Calculated properties

According to PBEsol, Ba2PBr (space group R-3m) has a volume of the unit cell (hexagonal axes, Z = 3) of 434.5 Å³. At the r2SCAN level, MoVNb2Ta8 (space group I4/mmm) shows a volume of the unit cell (Z = 2) of 419.8 Å³. At the PBE level, CoYAs (space group P6_3/mmc) shows a volume of the unit cell (Z = 4) of 220.3 Å³. At the r2SCAN level, La4Sc (space group R-3m) shows a volume of the unit cell (hexagonal axes, Z = 3) of 514.3 Å³. At the PBE level, CoScSi3 (space group Cmmm) shows a volume of the unit cell (20 atoms) of 305.4 Å³ and a volume per atom of 15.27 Å³. At the r2SCAN+D3(BJ) level, Al2Ti6O (space group Fm-3m) shows a volume of the unit cell (Z = 4) of 529.9 Å³ and a volume per atom of 14.72 Å³. At the r2SCAN+rVV10 level, MnCuRb2Cl6 (space group I4/mmm) shows a volume of the unit cell of 474.6 Å³ and a number of atoms in the cell of 20. At the Stillinger-Weber (force field) level, Cd7S3Te4 (space group R3m) shows a volume of the unit cell (hexagonal axes) of 1252 Å³ and a number of formula units Z of 3. At the LDA level, Ga3PAsSb (space group Cm) shows a volume of the unit cell of 556.0 Å³ and a number of formula units Z of 4. According to CAM-B3LYP, BiSrKBr6 (space group P312) has a volume of the unit cell (Z = 1) of 367.8 Å³. According to r2SCAN+U, lanthanum titanium trioxide (space group R-3c) has a volume of the unit cell (hexagonal axes) of 375.3 Å³ and a number of atoms in the cell of 30. According to PBEsol, WTaGe2 (space group Pm) has a volume of the unit cell of 65.20 Å³ and a number of atoms in the cell of 4. At the r2SCAN+rVV10 level, CaZnOS (space group P63mc) shows a volume of the unit cell (8 atoms) of 136.4 Å³ and a volume per atom of 17.05 Å³. At the PBEsol level, In2YCsI4Br2 (space group P1) shows a volume of the unit cell (10 atoms) of 443.0 Å³. At the PET-OMat-S (machine-learned potential) level, TaAs2 (space group C2/m) shows a volume of the unit cell (Z = 4) of 220.5 Å³. According to PET-MAD-S 1.6 (machine-learned potential), MgB2C2 (space group Pnnm) has a volume of the unit cell of 92.35 Å³ and a number of atoms in the cell of 10.